DFT results

hexagonal Sc2ZrAs2Se2 (space group #194) / r2SCAN+rVV10 / volumetric mass density 4.81 g cm⁻³ / formation energy with respect to competing phases 109 meV per atom / cohesion energy 5.25 eV per atom / N(EF) 0.23 per eV per atom
tetragonal ordered Cd0.5Zn0.5S (space group #115), biaxially strained by +1.2% in the (001) plane / DFT-PBEsol / elastic modulus C33 85.56 GPa / elastic modulus C44 34.03 GPa / elastic strain energy 0.998 meV per atom / mean in-plane stress σ∥ (positive = tensile) 0.763 GPa / Poisson's ratio (Hill) 0.341 / isotropic aggregate VP 4.679 km s⁻¹